Calculated properties

intermetallic IrPdPt6 (space group P4/mmm) was studied in r²SCAN, where its average spin moment per Ir atom including induced moments equals 0.56 μ_B. betaII-MnLi2SiO4 was studied in r2SCAN+U, where its average spin moment per Mn atom including induced moments equals 5 μ_B. Within r²SCAN, intermetallic Nb5VSn2 (space group P-4m2) is found to have an average spin moment per V atom including induced moments of 2 μ_B. Within r²SCAN, CuNiInF6 (space group P-31c) is found to have an average spin moment per Ni atom including induced moments of 2.08 μ_B. RhK2Cl2F4 (space group I4/mmm) was studied in r²SCAN, where its average spin moment per Rh atom including induced moments equals 1 μ_B. Within r2SCAN+U, NiFe2P2O8 (space group P21/c) is found to have an average spin moment per Ni atom including induced moments of 2 μ_B and an average spin moment per Fe atom including induced moments of 4 μ_B. Within r2SCAN+U+rVV10, cadmium iron iodide (CdFe2I8) (space group C2/m) is found to have an average spin moment per Fe atom including induced moments of 5 μ_B. Within r2SCAN+U, europium iron arsenide (EuFe2As2) (space group I4/mmm) is found to have an average spin moment per Eu atom including induced moments of 7.06 μ_B and an average spin moment per Fe atom including induced moments of 2.93 μ_B.